First-principles data

| Compound | Symmetry | Case | Method | Remark | Result |
|---|---|---|---|---|---|
| BaF4Mg | Cmcm | positive charge carriers (holes) | HSE06 with spin–orbit coupling | The holes are so heavy that they may hop rather than move in bands, which the calculation assumes | Seebeck coefficient at 900 K (doping 1e+18 per cm³) 930 μV/K; Seebeck coefficient at 900 K (doping 1e+19 per cm³) 732 μV/K; Seebeck coefficient at 900 K (doping 1e+20 per cm³) 534 μV/K; Seebeck coefficient at 900 K (doping 1e+21 per cm³) 337 μV/K |
| Co2MnSn3 | Cmmm | - | r²SCAN | - | sizes of spin moments (with spin-orbit coupling, Mn) 3.32 μB |
| C8H11NO2S | P-1 | - | r2SCAN+rVV10 | - | energy above hull 178 meV/atom; cohesive energy 4.62 eV/atom; density 1.49 g/cm³ |
| ordered CaHf0.5Zr0.5O3 | P2_1/c | - | r²SCAN | - | static permittivity 32.8 |
| amorphous silicon magnesium oxynitride (Mg/(Si+Mg) = 0.32, N/(N+O) = 0.48) | - | - | r2SCAN+rVV10 | a learned potential made the glass; this method failed its lab check; its conductivities tend to be low | Allen-Feldman thermal conductivity (600 K) 1.48 W/(m K) |
| SnSi2Ge3 | I-4m2 | +1% uniaxial strain along [001] | LC-ωPBE | - | calculated smallest direct gap 5.298 eV |
| Mg7Ag | Fm-3m | - | r²SCAN | - | interband ε2 (3 eV) 2.3; interband ε2 (5 eV) 0.66 |
| La8CoIrPt2 | P2/m | - | r²SCAN | - | field gradient Vzz (Co) 5.09 ×10²¹ V/m²; field gradient's asymmetry (Co) 0.90; quadrupole coupling size (Co) 51.7 MHz; highest NQR line (Co) 10.1 MHz |
| In2GaAs3 | Pm | neutral In-on-Ga antisite (site 1 of 2), 24-atom cell, from the pure elements | MACE-MPA-0 (machine-learned potential) | - | defect formation energy 0.17 eV |
| diaspore-type HO2Sc | - | - | r²SCAN | - | mean Bader basin volume (Sc) 8.5 Å³; mean Bader basin volume (O) 14.7 Å³; mean Bader basin volume (H) 1.8 Å³ |
| a-O-Hf (33.3 at.% Hf, balance O) | - | tin incorporated on the hafnium site (SnHf), arithmetic mean over sites | r²SCAN | the same calculation in HSE06 failed its lab check; a learned potential made the glass | transition level above valence band (+1/0) 0.23 eV; transition level above valence band (0/-1) 3.59 eV; transition level above valence band (-1/-2) 2.36 eV; transition level above valence band (0/-2) 2.98 eV |
| Heusler Co2FeGe | Fm-3m | - | r²SCAN | - | volume 11.6 Å³/atom |